DFT results

Within r2SCAN+rVV10 with HSE06 band edges, Cs vacancy in CsTmZnSe3 (Cmcm) (remark: further charges may be stable; 4f levels left out) is found to have a (0/1−) level relative to the valence band maximum of 0.17 eV and a (0/1−) level's depth below the conduction band minimum of 2.90 eV.

A molybdenum interstitial (Mo_i) in 2H-MoTe2 was studied in DFT-HSE06, where its (2+/1+) level relative to the valence band maximum equals 0.29 eV, its (2+/1+) level's depth below the conduction band minimum equals 0.92 eV, its (1+/0) level relative to the valence band maximum equals 0.77 eV, its (1+/0) level's depth below the conduction band minimum equals 0.44 eV, its (0/1−) level relative to the valence band maximum equals 0.87 eV and its (0/1−) level's depth below the conduction band minimum equals 0.34 eV.

Within PBE0, the titanium–yttrium complex (Ti_Zr–Y_Zr) in monoclinic ZrO2 (No. 14) is found to have a (0/1−) level relative to the valence band maximum of 1.09 eV and a (1−/2−) level relative to the valence band maximum of 4.39 eV.

Within DFT-HSE06, interstitial Ti in amorphous AlN (mean over sites) (remark: this method failed its lab check in oxides; a learned potential made the glass) is found to have a (2+/0) level relative to the valence band maximum of 2.50 eV and a (2+/0) level's depth below the conduction band minimum of 1.02 eV.

Within DFT-HSE06, hydrogen in an interstitial position (H_i) in trigonal SrGeTeO6 (No. 149) is found to have a (1+/1−) level relative to the valence band maximum of 4.08 eV and a (1+/1−) level's depth below the conduction band minimum of 1.04 eV.

A magnesium vacancy defect (Vac_Mg) in chalcopyrite MgSnAs2 (No. 122) was studied in DFT-HSE06 (remark: further charges may be stable), where its (2+/1+) level relative to the valence band maximum equals 0.44 eV, its (2+/1+) level's depth below the conduction band minimum equals 0.86 eV, its (1+/0) level relative to the valence band maximum equals 0.51 eV, its (1+/0) level's depth below the conduction band minimum equals 0.78 eV, its (0/1−) level relative to the valence band maximum equals 0.57 eV and its (0/1−) level's depth below the conduction band minimum equals 0.73 eV.

Within DFT-HSE06, cobalt in an interstitial position (Co_i) in non-crystalline Si4N2O5 (average over sites) (remark: this method failed its lab check in oxides; a learned potential made the glass; HSE06 spreads holes too much in silica) is found to have a (2+/1+) level relative to the valence band maximum of 1.13 eV, a (2+/1+) level's depth below the conduction band minimum of 4.32 eV, a (1+/0) level relative to the valence band maximum of 3.01 eV and a (1+/0) level's depth below the conduction band minimum of 2.44 eV.

Within PBE0, the silver–vacancy complex (Ag_Zn–Vac_Zn) in wurtzite ZnO (No. 186) is found to have a (1+/0) level relative to the valence band maximum of 0.57 eV, a (0/1−) level relative to the valence band maximum of 1.09 eV, a (1−/2−) level relative to the valence band maximum of 1.56 eV and a (2−/3−) level relative to the valence band maximum of 2.72 eV.

A gallium vacancy defect (Vac_Ga) in trigonal GaGeO3 (No. 162) was studied in r2SCAN with HSE06 band edges, where its (2−/3−) level relative to the valence band maximum equals 2.51 eV and its (2−/3−) level's depth below the conduction band minimum equals 1.42 eV.

Within DFT-HSE06, a carbon-for-boron substitution (C_B) in orthorhombic HoMoB4 (No. 55) (site multiplicity 4, Wyckoff letter h, frac. coords 0.11 0.55 0.5) (remark: further charges may be stable; 4f levels left out) is found to have a (1+/0) level relative to the valence band maximum of 0.51 eV and a (1+/0) level's depth below the conduction band minimum of 0.00 eV.

Within DD-RSH-CAM, a sulfur vacancy defect (Vac_S) in wurtzite-stannite Cu2CdSiS4 (site multiplicity 4, Wyckoff letter b, coordinates 0.22, 0.84, 0.87) is found to have a (2+/0) level relative to the valence band maximum of 0.67 eV, a (2+/0) level's depth below the conduction band minimum of 2.33 eV, a (0/1−) level relative to the valence band maximum of 2.50 eV, a (0/1−) level's depth below the conduction band minimum of 0.50 eV, a (1−/2−) level relative to the valence band maximum of 2.73 eV and a (1−/2−) level's depth below the conduction band minimum of 0.27 eV.

Within DFT-HSE06, K on Ba's site in BaSrAg2Te2F2 (P4mm) is found to have a (0/1−) level relative to the valence band maximum of 0.07 eV and a (0/1−) level's depth below the conduction band minimum of 2.22 eV.

An yttrium interstitial (Y_i) in orthorhombic Y3AlO6 (No. 36) was studied in DD-RSH-CAM, where its (0/1−) level relative to the valence band maximum equals 7.06 eV.

Al on Zn's site in wurtzite-stannite Cu2ZnGeS4 (Pmn21) was studied in DD-RSH-CAM (remark: further charges may be stable), where its (1+/1−) level relative to the valence band maximum equals 2.12 eV and its (1+/1−) level's depth below the conduction band minimum equals 0.20 eV.

Within DFT-HSE06, a sulfur-on-molybdenum antisite defect (S_Mo) in orthorhombic WMoS4 (No. 38) is found to have a (0/1−) level relative to the valence band maximum of 0.80 eV, a (0/1−) level's depth below the conduction band minimum of 0.73 eV, a (1−/2−) level relative to the valence band maximum of 1.43 eV and a (1−/2−) level's depth below the conduction band minimum of 0.10 eV.

Within PBE0, Ga on Zn's site next to W on In's site in InGaZnO4 (P2/m) (an ordered alloy) is found to have a (3+/2+) level relative to the valence band maximum of 2.71 eV.

Within r2SCAN+rVV10 with HSE06 band edges, a nitrogen-for-selenium substitution (N_Se) in skippenite (Bi2TeSe2) is found to have a (3+/1−) level relative to the valence band maximum of 0.18 eV and a (3+/1−) level's depth below the conduction band minimum of 1.01 eV.

Within r2SCAN+rVV10 with HSE06 band edges, a magnesium-for-aluminum substitution (Mg_Al) in tetragonal GaAlSb2 (No. 122) is found to have a (0/1−) level relative to the valence band maximum of 0.02 eV and a (0/1−) level's depth below the conduction band minimum of 1.39 eV.

Within DFT-HSE06, a magnesium vacancy defect (Vac_Mg) in tetragonal MgCd2ZnTe4 (No. 82) (remark: further charges may be stable) is found to have a (0/2−) level relative to the valence band maximum of 0.74 eV and a (0/2−) level's depth below the conduction band minimum of 1.40 eV.

A nitrogen-for-sulfur substitution (N_S) in trigonal MgZn4S5 (No. 156) (Wyck. 1a, frac. coords. 0 0 0.13) was studied in r2SCAN with HSE06 band edges (remark: further charges may be stable), where its (0/1−) level relative to the valence band maximum equals 0.57 eV and its (0/1−) level's depth below the conduction band minimum equals 2.88 eV.

Within DFT-HSE06, hydrogen in an interstitial position (H_i) in monoclinic BaP3 (No. 12) is found to have a (1+/0) level relative to the valence band maximum of 1.14 eV and a (1+/0) level's depth below the conduction band minimum of 0.03 eV.

A beryllium vacancy defect (Vac_Be) in barylite-1O (BaBe2Si2O7) was studied in r2SCAN with HSE06 band edges (remark: further charges may be stable), where its (3+/2+) level relative to the valence band maximum equals 0.41 eV, its (3+/2+) level's depth below the conduction band minimum equals 7.23 eV, its (2+/0) level relative to the valence band maximum equals 1.06 eV, its (2+/0) level's depth below the conduction band minimum equals 6.58 eV, its (0/1−) level relative to the valence band maximum equals 2.12 eV and its (0/1−) level's depth below the conduction band minimum equals 5.52 eV.

A carbon-for-oxygen substitution (C_O) in kappa-Al2O3 (Wyck. 4a, frac. coords. 0.02 0.82 0.13) was studied in DD-RSH-CAM, where its (4+/3+) level relative to the valence band maximum equals 3.30 eV, its (4+/3+) level's depth below the conduction band minimum equals 5.78 eV, its (3+/1+) level relative to the valence band maximum equals 3.90 eV, its (3+/1+) level's depth below the conduction band minimum equals 5.17 eV, its (1−/2−) level relative to the valence band maximum equals 5.71 eV and its (1−/2−) level's depth below the conduction band minimum equals 3.36 eV.

Within DFT-HSE06, titanium in an interstitial position (Ti_i) in B-Ta2O5 (No. 15) (remark: further charges may be stable) is found to have a (4+/3+) level relative to the valence band maximum of 3.29 eV, a (4+/3+) level's depth below the conduction band minimum of 1.41 eV, a (3+/2+) level relative to the valence band maximum of 3.86 eV, a (3+/2+) level's depth below the conduction band minimum of 0.84 eV, a (2+/1+) level relative to the valence band maximum of 4.14 eV and a (2+/1+) level's depth below the conduction band minimum of 0.57 eV.

An aluminum-for-silicon substitution (Al_Si) in triclinic Na2Ca3Si6O16 (No. 2) (2i site at (0.11, 0.9, 0.86)) was studied in r2SCAN with HSE06 band edges (remark: further charges may be stable), where its (0/1−) level relative to the valence band maximum equals 2.03 eV and its (0/1−) level's depth below the conduction band minimum equals 4.06 eV.

The carbon–lithium complex (C_O–Li_i) in beta-Ga2O3 was studied in DFT-HSE06, where its (1+/1−) level relative to the valence band maximum equals 3.32 eV and its (1+/1−) level's depth below the conduction band minimum equals 0.86 eV.

An arsenic-on-gallium antisite defect (As_Ga) in luzonite-type InGa3As4 was studied in r2SCAN+rVV10 with HSE06 band edges, where its (2+/1+) level relative to the valence band maximum equals 0.29 eV, its (2+/1+) level's depth below the conduction band minimum equals 0.71 eV, its (1+/0) level relative to the valence band maximum equals 0.67 eV and its (1+/0) level's depth below the conduction band minimum equals 0.33 eV.

A fluorine-for-oxygen substitution (F_O) in high-temperature BaGeO3 (Wyck. 4a, frac. coords. 0.24 0.1 0.59) was studied in DFT-HSE06, where its (1+/1−) level relative to the valence band maximum equals 3.76 eV and its (1+/1−) level's depth below the conduction band minimum equals 1.73 eV.

A lithium-for-magnesium substitution (Li_Mg) in monoclinic Mg2Ge3O8 (No. 12) was studied in DD-RSH-CAM (remark: further charges may be stable), where its (0/1−) level relative to the valence band maximum equals 2.64 eV and its (0/1−) level's depth below the conduction band minimum equals 4.57 eV.

Within r2SCAN with HSE06 band edges, F on O's site in BaTi5O11 (P21/c) (site 4e at 0.21 0.57 0.67) (remark: further charges may be stable) is found to have a (1+/0) level relative to the valence band maximum of 3.67 eV and a (1+/0) level's depth below the conduction band minimum of 0.61 eV.

Within r2SCAN with HSE06 band edges, a lithium-for-cadmium substitution (Li_Cd) in monoclinic Ag2CdSiSe2S2 (No. 5) is found to have a (0/1−) level relative to the valence band maximum of 0.15 eV and a (0/1−) level's depth below the conduction band minimum of 1.57 eV.

Within r2SCAN with HSE06 band edges, a magnesium vacancy defect (Vac_Mg) in rhombohedral MgAl2TiO6 (No. 146) is found to have a (1−/2−) level relative to the valence band maximum of 1.94 eV and a (1−/2−) level's depth below the conduction band minimum of 3.30 eV.